Computed values

Al$_2$Ga$_2$N$_2$PAs (#1) ((2,2) superlattice) was studied in GGA-PBEsol, where its volume equals 15.8 Å³ per atom. CuAu-ordered InGaP2 (P-4m2) (-1.5% biaxial strain in the (001) plane) was studied in GGA-PBE (remark: doubtful), where its static dielectric constant equals 14.1.